1. CsLiZn₂Br₆ (I4/mcm): r²SCAN+rVV10 cell volume 1385 Å³, number of formula units Z 4, volume per atom 34.62 Å³
2. MnB₂ (manganese diboride) (P6/mmm): PBE (remark: not the ground state) cell volume V (3 atoms) 22.73 Å³
3. PtCu (P4/mmm): PBE volume of the conventional unit cell 27.76 Å³, number of atoms in the cell 2
4. V₂S₅ (vanadium(V) sulfide) (I4/mmm): PBEsol unit cell volume (Z = 2) 395.9 Å³
5. Ba₃Sr₄Hf₆V₂Sb₂O₁₇ (I4/mmm): r2SCAN unit cell volume (Z = 2) 1067 Å³, volume per atom 15.69 Å³
6. TiNiSi-type LaPdSn: PET-OMAD-S (machine-learned potential) unit-cell volume 282.5 Å³, number of atoms in the cell 12
7. defect chalcopyrite HgGa2S4 (I-4): MACE-MPA-0 (machine-learned potential) cell volume V (Z = 2) 334.6 Å³, volume per atom 23.90 Å³
8. Ti₃NbCN₃ (P4mm): SevenNet-l3i5 (machine-learned potential) cell volume V (Z = 1) 81.13 Å³
9. BaAg₂As₂ (I4/mmm): TPSS conventional cell volume (Z = 2) 234.2 Å³
10. defect chalcopyrite HgIn₂Te₄: HSE06 volume of the conventional unit cell 505.8 Å³, number of atoms in the cell 14
11. Ag₆SbAsO₈ (P23): PBEsol volume of the unit cell (Z = 1) 233.8 Å³, volume per atom 14.61 Å³
12. Th3RhAl5 (P-62m): r2SCAN volume of the unit cell 199.0 Å³, number of atoms in the cell 9